Simulation summary

Q: What does DD-r2SCANH with spin-orbit coupling give for CuAlS2 [P-4m2]?
A: The excess of the least direct gap over the band gap by DD-r2SCANH is 0.00 eV.

Q: What does DD-r2SCANH with spin-orbit coupling give for Zn2SiS4 [I-42m, no. 121]?
A: The excess of the least direct gap over the band gap by DD-r2SCANH is 0.25 eV.

Q: What does DD-r2SCANH with spin-orbit coupling give for Au3PSe4 [P-3m1, no. 164]?
A: The excess of the least direct gap over the band gap by DD-r2SCANH is 0.16 eV.

Task: estimate the DD-r2SCANH with spin-orbit coupling result for cristobalite-type BAsO4.
Answer: excess of the least direct gap over the band gap by DD-r2SCANH 0.41 eV

Q: What does DD-r2SCANH with spin-orbit coupling give for CaBe3TeO7 [P6_3mc, no. 186]?
A: The excess of the least direct gap over the band gap by DD-r2SCANH is 0.30 eV.

Q: What does DD-r2SCANH with spin-orbit coupling give for Ba3Te2O9 [R-3c]?
A: The excess of the least direct gap over the band gap by DD-r2SCANH is 0.00 eV.

Q: What does DD-r2SCANH with spin-orbit coupling give for YWN3 [C2/c, no. 15]?
A: The excess of the least direct gap over the band gap by DD-r2SCANH is 0.14 eV.